DFT results

Sc9Bi5O5 in C2/m by r²SCAN+rVV10 → rigidity modulus 44 GPa, modulus of elasticity 112 GPa
MgSb3Te2 in P-3m1, No. 164 by r²SCAN+rVV10 → rigidity modulus 16 GPa, modulus of elasticity 44 GPa